First-principles data

Sc3RhS6 [R-3] by r²SCAN -> Bader volume averaged over Sc sites 10.0 Å³, Bader volume averaged over Rh sites 14.0 Å³, Bader volume averaged over S sites 25.6 Å³
GdCuSnSe$_{2}$S [Cmcm, #63] by r²SCAN -> Bader volume averaged over Gd sites 16.7 Å³, Bader volume averaged over Cu sites 13.8 Å³, Bader volume averaged over Sn sites 23.2 Å³, Bader volume averaged over Se sites 29.6 Å³, Bader volume averaged over S sites 25.1 Å³
V$_{4}$ZnAl [P4/mmm, #123] by r²SCAN -> Bader volume averaged over V sites 13.2 Å³, Bader volume averaged over Zn sites 15.7 Å³, Bader volume averaged over Al sites 15.3 Å³
BaAgScSeS$_{2}$ [Cmcm, #63] by r²SCAN -> Bader volume averaged over Ag sites 18.6 Å³, Bader volume averaged over Ba sites 26.5 Å³, Bader volume averaged over Sc sites 11.0 Å³, Bader volume averaged over Se sites 28.5 Å³, Bader volume averaged over S sites 29.8 Å³
La$_{2}$MnIr$_{3}$Sb$_{4}$ [P$\bar{4}$m2, #115] by r²SCAN -> Bader volume averaged over La sites 22.5 Å³, Bader volume averaged over Mn sites 14.6 Å³, Bader volume averaged over Ir sites 24.6 Å³, Bader volume averaged over Sb sites 22.3 Å³
Ba$_{2}$LuUO$_{6}$ [Fm$\bar{3}$m, #225] by r2SCAN+U -> Bader volume averaged over Ba sites 24.2 Å³, Bader volume averaged over Lu sites 11.4 Å³, Bader volume averaged over U sites 14.7 Å³, Bader volume averaged over O sites 14.8 Å³
Na$_{3}$MoO$_{3}$N [Pmn2$_{1}$, #31] by r²SCAN -> Bader volume averaged over Na sites 9.2 Å³, Bader volume averaged over Mo sites 12.2 Å³, Bader volume averaged over O sites 20.9 Å³, Bader volume averaged over N sites 22.4 Å³
NbNi$_{3}$ [Pmmn, #59] by r²SCAN -> Bader volume averaged over Nb sites 12.4 Å³, Bader volume averaged over Ni sites 11.9 Å³
CuGe [P6$_{3}$/mmc, #194] by r²SCAN -> Bader volume averaged over Cu sites 12.8 Å³, Bader volume averaged over Ge sites 17.7 Å³
CsTeF5 [Pnma] by r²SCAN -> Bader volume averaged over Cs sites 36.2 Å³, Bader volume averaged over Te sites 15.9 Å³, Bader volume averaged over F sites 16.4 Å³
Fe$_{2}$RhCu [Cmmm, #65] by r²SCAN -> Bader volume averaged over Fe sites 11.1 Å³, Bader volume averaged over Rh sites 16.4 Å³, Bader volume averaged over Cu sites 12.3 Å³
KNaBr2 [R-3m] by r2SCAN+rVV10 -> Bader volume averaged over K sites 21.2 Å³, Bader volume averaged over Na sites 9.9 Å³, Bader volume averaged over Br sites 44.6 Å³
MgZn$_{2}$Ga$_{2}$ [I4/mmm, #139] by r²SCAN -> Bader volume averaged over Mg sites 7.6 Å³, Bader volume averaged over Zn sites 21.1 Å³, Bader volume averaged over Ga sites 18.4 Å³
WPd12Sn3 [P4/mmm] by r²SCAN -> Bader volume averaged over W sites 14.2 Å³, Bader volume averaged over Pd sites 15.9 Å³, Bader volume averaged over Sn sites 15.7 Å³
SrAgZn2In [Imm2] by r²SCAN -> Bader volume averaged over Sr sites 20.1 Å³, Bader volume averaged over Ag sites 26.5 Å³, Bader volume averaged over Zn sites 20.7 Å³, Bader volume averaged over In sites 25.3 Å³
RbCaCdCl$_{5}$ [C2/c, #15] by r2SCAN+rVV10 -> Bader volume averaged over Rb sites 28.9 Å³, Bader volume averaged over Ca sites 13.1 Å³, Bader volume averaged over Cd sites 20.2 Å³, Bader volume averaged over Cl sites 35.9 Å³
PdAl4Ge [I41/amd] by r²SCAN -> Bader volume averaged over Pd sites 37.0 Å³, Bader volume averaged over Al sites 9.3 Å³, Bader volume averaged over Ge sites 32.8 Å³
Y$_{5}$Co$_{2}$ [C2/c, #15] by r²SCAN -> Bader volume averaged over Y sites 21.8 Å³, Bader volume averaged over Co sites 34.4 Å³
SrYGa$_{3}$O$_{7}$ [Cmm2, #35] by r²SCAN -> Bader volume averaged over Sr sites 17.4 Å³, Bader volume averaged over Y sites 13.2 Å³, Bader volume averaged over Ga sites 8.8 Å³, Bader volume averaged over O sites 15.4 Å³
C$_{4}$H$_{6}$N$_{2}$O$_{4}$S [P$\bar{1}$, #2] by r2SCAN+rVV10 -> Bader volume averaged over C sites 8.9 Å³, Bader volume averaged over H sites 3.7 Å³, Bader volume averaged over O sites 16.5 Å³, Bader volume averaged over N sites 13.4 Å³, Bader volume averaged over S sites 3.7 Å³
Y$_{3}$Rh$_{7}$Si$_{4}$ [C2/m, #12] by r²SCAN -> Bader volume averaged over Y sites 13.6 Å³, Bader volume averaged over Rh sites 18.9 Å³, Bader volume averaged over Si sites 13.2 Å³
CaPd$_{2}$Si$_{2}$ [I4/mmm, #139] by r²SCAN -> Bader volume averaged over Ca sites 13.1 Å³, Bader volume averaged over Pd sites 20.1 Å³, Bader volume averaged over Si sites 16.8 Å³
Pd$_{6}$Cu$_{2}$Au [Fmmm, #69] by r²SCAN -> Bader volume averaged over Pd sites 15.2 Å³, Bader volume averaged over Cu sites 11.2 Å³, Bader volume averaged over Au sites 17.1 Å³
TlSbTeSe [R3m, #160] by r2SCAN+rVV10 -> Bader volume averaged over Tl sites 30.8 Å³, Bader volume averaged over Sb sites 24.2 Å³, Bader volume averaged over Te sites 38.0 Å³, Bader volume averaged over Se sites 30.4 Å³
Sr$_{2}$CuZn$_{3}$Ge$_{4}$ [P$\bar{4}$m2, #115] by r²SCAN -> Bader volume averaged over Sr sites 18.6 Å³, Bader volume averaged over Cu sites 16.3 Å³, Bader volume averaged over Zn sites 16.6 Å³, Bader volume averaged over Ge sites 23.5 Å³
Ca2Cu3Ga2 [C2/m] by r²SCAN -> Bader volume averaged over Ca sites 14.9 Å³, Bader volume averaged over Cu sites 19.6 Å³, Bader volume averaged over Ga sites 21.9 Å³
ScSnF$_{5}$ [C2/c, #15] by r²SCAN -> Bader volume averaged over Sc sites 8.2 Å³, Bader volume averaged over Sn sites 23.7 Å³, Bader volume averaged over F sites 16.2 Å³
ZrRhAu$_{2}$ [I4/mmm, #139] by r²SCAN -> Bader volume averaged over Zr sites 12.6 Å³, Bader volume averaged over Rh sites 17.7 Å³, Bader volume averaged over Au sites 18.8 Å³
Tl$_{2}$MgHgCl$_{6}$ [P2$_{1}$/c, #14] by r2SCAN+rVV10 -> Bader volume averaged over Tl sites 30.2 Å³, Bader volume averaged over Mg sites 5.5 Å³, Bader volume averaged over Hg sites 19.0 Å³, Bader volume averaged over Cl sites 28.7 Å³
ErZrSb [I4/mmm, #139] by r²SCAN -> Bader volume averaged over Er sites 18.5 Å³, Bader volume averaged over Zr sites 20.1 Å³, Bader volume averaged over Sb sites 35.8 Å³
C$_{6}$H$_{12}$MnO$_{14}$P$_{2}$ [P$\bar{1}$, #2] by r2SCAN+U+rVV10 -> Bader volume averaged over Mn sites 10.1 Å³, Bader volume averaged over H sites 2.9 Å³, Bader volume averaged over C sites 8.5 Å³, Bader volume averaged over P sites 2.9 Å³, Bader volume averaged over O sites 15.9 Å³
Sr4MgGa2 [R-3m] by r²SCAN -> Bader volume averaged over Sr sites 25.1 Å³, Bader volume averaged over Mg sites 30.3 Å³, Bader volume averaged over Ga sites 56.4 Å³